Computed values

| Formula | Symmetry | Functional | Result |
|---|---|---|---|
| GeSbTe | Pnna | r²SCAN+rVV10 | cell volume V 777.8 Å³; number of formula units Z 8 |
| KLaSiS4 | P21 | r²SCAN+rVV10 | cell volume V 355.7 Å³; number of atoms in the cell 14 |
| ZnHg4Se2Te3 | I-4m2 | DFT-r2SCAN | cell volume V 634.9 Å³; number of formula units Z 2 |
| NbAg | Pm-3m | r²SCAN+rVV10 | cell volume V (Z = 1) 35.33 Å³; volume per atom 17.66 Å³ |
| Co3Cu | P-6m2 | DFT-PBE | cell volume V (Z = 1) 44.50 Å³; volume per atom 11.13 Å³ |
| AgAl2O4 | P21/m | DFT-PBEsol | cell volume V 301.6 Å³; number of atoms in the cell 28 |
| PbAs | P-3m1 | rev-vdW-DF2 | cell volume V 121.0 Å³; number of formula units Z 2 |
| Al3In | I4/mmm | DFT-PBE | cell volume V 154.2 Å³; number of formula units Z 2 |
| Cd2GeSiSb4 | I-4 | DFT-HSE06 | cell volume V (16 atoms) 494.1 Å³ |
| Dy2PdGeO6 | P-1 | DFT-r2SCAN | cell volume V 236.8 Å³; number of formula units Z 2 |
| In3GaP4 | R3m | DFT-PBEsol | cell volume V (hexagonal axes) 577.4 Å³; number of formula units Z 3 |
| TiGeO4 | Pnc2 | DFT-PBE | cell volume V 120.4 Å³; number of atoms in the cell 12 |